- Cr₄Zr₂Si₅ in Ibam: r2SCAN elastic constant C44 99.7 GPa, elastic constant C55 74.5 GPa, elastic constant C66 126 GPa
- C4H10Bi in P21/c: r2SCAN+rVV10 elastic constant C11 25.7 GPa, elastic constant C12 7.2 GPa, elastic constant C13 6.4 GPa, elastic constant C22 16.0 GPa, elastic constant C23 4.7 GPa, elastic constant C33 16.2 GPa
- Pt₃Mn₂Ta in P4/mmm: r2SCAN elastic constant C11 366 GPa, elastic constant C12 79.6 GPa, elastic constant C13 150 GPa, elastic constant C33 320 GPa, elastic constant C44 126 GPa, elastic constant C66 63.6 GPa
- CaNiH3 in Pm-3m: r2SCAN elastic constant C11 178 GPa, elastic constant C12 62.6 GPa, elastic constant C44 62.5 GPa
- Sc₇Ge₂Te₂ in Imm2: r2SCAN elastic constant C11 135 GPa, elastic constant C12 60.4 GPa, elastic constant C13 47.8 GPa, elastic constant C22 114 GPa, elastic constant C23 55.1 GPa, elastic constant C33 124 GPa
- In₃RhSc₂YGe₂ in Amm2: r2SCAN elastic constant C11 155 GPa, elastic constant C12 63.6 GPa, elastic constant C13 64.9 GPa, elastic constant C22 168 GPa, elastic constant C23 57.0 GPa, elastic constant C33 160 GPa
- Al₂CuRu in Cmme: r2SCAN (remark: elastically unstable) elastic constant C11 368 GPa, elastic constant C12 101 GPa, elastic constant C13 82.0 GPa, elastic constant C22 321 GPa, elastic constant C23 102 GPa, elastic constant C33 341 GPa
- C16H14Cl2N2O2 in P-1: r2SCAN+rVV10 elastic constant C11 17.7 GPa, elastic constant C12 11.3 GPa, elastic constant C13 6.0 GPa, elastic constant C22 23.3 GPa, elastic constant C23 8.9 GPa, elastic constant C33 52.4 GPa
- InPd₂Sr₂ in C2/c: r2SCAN elastic constant C44 23.4 GPa, elastic constant C55 28.3 GPa, elastic constant C66 24.6 GPa, elastic constant C15 -7.8 GPa, elastic constant C25 2.6 GPa, elastic constant C35 -5.0 GPa
- InMgCa₄ in C2/m: r2SCAN elastic constant C44 23.4 GPa, elastic constant C55 21.9 GPa, elastic constant C66 24.3 GPa, elastic constant C15 -8.6 GPa, elastic constant C25 3.0 GPa, elastic constant C35 4.6 GPa
- Ba2Sr2Sb3 in C2/m: r2SCAN+rVV10 elastic constant C46 1.0 GPa
- Sc4Pd2AgGa in R-3m: r2SCAN elastic constant C11 160 GPa, elastic constant C12 80.9 GPa, elastic constant C13 71.8 GPa, elastic constant C33 164 GPa, elastic constant C44 35.2 GPa, elastic constant C14 -10.8 GPa
- Sn₅Sb₄Se in I4/mmm: r2SCAN+rVV10 elastic constant C11 100 GPa, elastic constant C12 60.8 GPa, elastic constant C13 21.2 GPa, elastic constant C33 134 GPa, elastic constant C44 17.9 GPa, elastic constant C66 56.3 GPa
- Rh4Ge3Sb in Pm: r2SCAN elastic constant C46 -2.0 GPa
- MoSnCa₂O₆ in P2₁/c: r2SCAN elastic constant C44 85.6 GPa, elastic constant C55 70.3 GPa, elastic constant C66 91.4 GPa, elastic constant C15 4.4 GPa, elastic constant C25 -2.5 GPa, elastic constant C35 8.0 GPa
- Sr5Au2Bi5 in C2/m: r2SCAN+rVV10 elastic constant C11 81.2 GPa, elastic constant C12 25.7 GPa, elastic constant C13 28.7 GPa, elastic constant C22 66.3 GPa, elastic constant C23 33.7 GPa, elastic constant C33 49.9 GPa
- C16H6Cu2N16 in P21/c: r2SCAN+rVV10 elastic constant C44 9.3 GPa, elastic constant C55 2.2 GPa, elastic constant C66 3.8 GPa, elastic constant C15 -2.2 GPa, elastic constant C25 0.8 GPa, elastic constant C35 3.0 GPa
- ZnCu₂O₄ in I4₁/a: r2SCAN elastic constant C16 12.5 GPa
- AuPd₂AgF₈ in P1̄: r2SCAN+rVV10 elastic constant C24 -3.1 GPa, elastic constant C25 -9.4 GPa, elastic constant C26 -4.1 GPa, elastic constant C34 2.5 GPa, elastic constant C35 -20.1 GPa, elastic constant C36 1.9 GPa
- Pt₂B in Fddd: r2SCAN elastic constant C11 416 GPa, elastic constant C12 246 GPa, elastic constant C13 145 GPa, elastic constant C22 287 GPa, elastic constant C23 151 GPa, elastic constant C33 455 GPa
- Hg₂Ge₂As₃P in C2: r2SCAN+rVV10 elastic constant C11 108 GPa, elastic constant C12 51.6 GPa, elastic constant C13 37.2 GPa, elastic constant C22 98.1 GPa, elastic constant C23 52.8 GPa, elastic constant C33 112 GPa
- Ni₆MoSc in Pmm2: r2SCAN elastic constant C11 363 GPa, elastic constant C12 127 GPa, elastic constant C13 151 GPa, elastic constant C22 317 GPa, elastic constant C23 137 GPa, elastic constant C33 304 GPa
- cubic Laves phase Co₂Hf: r2SCAN elastic constant C11 281 GPa, elastic constant C12 136 GPa, elastic constant C44 104 GPa [experiment: C11 256 GPa]
- InLaGe₂ in P4/mmm: r2SCAN elastic constant C11 105 GPa, elastic constant C12 49.7 GPa, elastic constant C13 44.4 GPa, elastic constant C33 118 GPa, elastic constant C44 41.5 GPa, elastic constant C66 39.5 GPa